[HSE06 fit to orders] CoPt₃O₆ (Cmmm), transition: Néel: T_N^MF (HSE06, energy mapping) = 7 K, θCW (HSE06, fit to magnetic configurations) = -4 K, width of the magnon spectrum from mapping HSE06 energies of magnetic orders onto a spin model = 2 meV, spin-wave velocity (HSE06, total-energy mapping) = 0.8 km s⁻¹